cubic potassium tantalum oxide was studied in revPBE+D3 (remark: of the electrons alone, at long wavelengths), where its index of refraction equals 2.31 and its birefringence Δn equals 0.000. In the lab, KTaO3 (Pm-3m) shows a refractive index of 2.24 (cubic perovskite, at 633 nm, 298 K).

cristobalite-type boron orthophosphate was studied in DFT (LDA) (remark: of the electrons alone, at long wavelengths), where its index of refraction equals 1.63 and its birefringence Δn equals 0.00685. Experiment gives it a refractive index of 1.597 (high-cristobalite type, at 589 nm, mean index) and a size of the birefringence of 0.0056 (at 589 nm).

Within revPBE+D3, chromic oxide in R3̄c, rhombohedral (remark: of the electrons alone, at long wavelengths) is found to have an index of refraction of 3.11 and a birefringence Δn of 0.119. Experimentally, it has a refractive index of 2.55 (hexagonal).

Within r²SCANh, of the electrons alone, at long wavelengths, Ti₉SiO₂₀ in Cmmm, orthorhombic is found to have an index of refraction of 2.465 and a birefringence Δn of 0.199.